{"compound": "Mg2SnGeP4", "space_group": "I-4", "system": "119Sn Mössbauer spectrum", "method": "DFT (r2SCAN)", "Sn Mössbauer shift δ (w.r.t. CaSnO3 or SnO2) [mm/s]": 1.59, "tin quadrupole splitting Δ [mm/s]": 0.02, "Vzz at the Sn nucleus [×10²¹ V/m²]": -0.21, "(Vxx − Vyy)/Vzz at the Sn site": 0.00}
{"compound": "Cu2SnSeS2", "space_group": "Cmc21, #36", "system": "119Sn Mössbauer spectrum", "method": "DFT (r2SCAN)", "Sn Mössbauer shift δ (w.r.t. CaSnO3 or SnO2) [mm/s]": 1.85, "tin quadrupole splitting Δ [mm/s]": 0.88, "Vzz at the Sn nucleus [×10²¹ V/m²]": -9.84, "(Vxx − Vyy)/Vzz at the Sn site": 0.71}
{"compound": "Mn2SnF6", "space_group": "C2/m, #12", "system": "119Sn Mössbauer spectrum", "method": "DFT (r2SCAN)", "Sn Mössbauer shift δ (w.r.t. CaSnO3 or SnO2) [mm/s]": 4.59, "tin quadrupole splitting Δ [mm/s]": -0.53, "Vzz at the Sn nucleus [×10²¹ V/m²]": 6.30, "(Vxx − Vyy)/Vzz at the Sn site": 0.36}
{"compound": "BaSnTe2", "space_group": "P4/mmm", "system": "119Sn Mössbauer spectrum", "method": "r2SCAN+rVV10", "Sn Mössbauer shift δ (w.r.t. CaSnO3 or SnO2) [mm/s]": 3.65, "tin quadrupole splitting Δ [mm/s]": -0.05, "Vzz at the Sn nucleus [×10²¹ V/m²]": 0.55, "(Vxx − Vyy)/Vzz at the Sn site": 0.00}
{"compound": "MgMoSn4", "space_group": "I4/mcm, #140", "system": "119Sn Mössbauer spectrum", "method": "DFT (r2SCAN)", "Sn Mössbauer shift δ (w.r.t. CaSnO3 or SnO2) [mm/s]": 2.11, "tin quadrupole splitting Δ [mm/s]": 1.81, "Vzz at the Sn nucleus [×10²¹ V/m²]": -20.4, "(Vxx − Vyy)/Vzz at the Sn site": 0.67}
{"compound": "FePt9Sn2", "space_group": "P4/mmm, #123", "system": "119Sn Mössbauer spectrum", "method": "DFT (r2SCAN)", "Sn Mössbauer shift δ (w.r.t. CaSnO3 or SnO2) [mm/s]": 1.41, "tin quadrupole splitting Δ [mm/s]": -0.12, "Vzz at the Sn nucleus [×10²¹ V/m²]": 1.39, "(Vxx − Vyy)/Vzz at the Sn site": 0.01}
{"compound": "BaCoSn", "space_group": "P4/nmm", "system": "119Sn Mössbauer spectrum", "method": "r2SCAN+rVV10", "Sn Mössbauer shift δ (w.r.t. CaSnO3 or SnO2) [mm/s]": 1.81, "tin quadrupole splitting Δ [mm/s]": -0.23, "Vzz at the Sn nucleus [×10²¹ V/m²]": 2.58, "(Vxx − Vyy)/Vzz at the Sn site": 0.59}
{"compound": "Ca2AuSn", "space_group": "Fm-3m, #225", "system": "119Sn Mössbauer spectrum", "method": "DFT (r2SCAN)", "Sn Mössbauer shift δ (w.r.t. CaSnO3 or SnO2) [mm/s]": 2.11, "tin quadrupole splitting Δ [mm/s]": 0.00}
{"compound": "MgSnP", "space_group": "C2/m, #12", "system": "119Sn Mössbauer spectrum", "method": "r2SCAN+rVV10", "Sn Mössbauer shift δ (w.r.t. CaSnO3 or SnO2) [mm/s]": 1.87, "tin quadrupole splitting Δ [mm/s]": -0.65, "Vzz at the Sn nucleus [×10²¹ V/m²]": 7.80, "(Vxx − Vyy)/Vzz at the Sn site": 0.13}
{"compound": "Nb4AuSnB2", "space_group": "P-6m2, #187", "system": "119Sn Mössbauer spectrum", "method": "DFT (r2SCAN)", "Sn Mössbauer shift δ (w.r.t. CaSnO3 or SnO2) [mm/s]": 1.95, "tin quadrupole splitting Δ [mm/s]": 2.30, "Vzz at the Sn nucleus [×10²¹ V/m²]": -27.8, "(Vxx − Vyy)/Vzz at the Sn site": 0.00}
{"compound": "Na4Ca2SnP4", "space_group": "Cc, #9", "system": "119Sn Mössbauer spectrum", "method": "r2SCAN+rVV10", "Sn Mössbauer shift δ (w.r.t. CaSnO3 or SnO2) [mm/s]": 1.41, "tin quadrupole splitting Δ [mm/s]": 0.40, "Vzz at the Sn nucleus [×10²¹ V/m²]": -4.23, "(Vxx − Vyy)/Vzz at the Sn site": 0.90}
{"compound": "Mg4ZnSn", "space_group": "R-3m, #166", "system": "119Sn Mössbauer spectrum", "method": "DFT (r2SCAN)", "Sn Mössbauer shift δ (w.r.t. CaSnO3 or SnO2) [mm/s]": 1.87, "tin quadrupole splitting Δ [mm/s]": -0.83, "Vzz at the Sn nucleus [×10²¹ V/m²]": 9.97, "(Vxx − Vyy)/Vzz at the Sn site": 0.00}
{"compound": "Au4GaSn", "space_group": "C2/m, #12", "system": "119Sn Mössbauer spectrum", "method": "DFT (r2SCAN)", "Sn Mössbauer shift δ (w.r.t. CaSnO3 or SnO2) [mm/s]": 2.37, "tin quadrupole splitting Δ [mm/s]": 1.35, "Vzz at the Sn nucleus [×10²¹ V/m²]": -16.0, "(Vxx − Vyy)/Vzz at the Sn site": 0.33}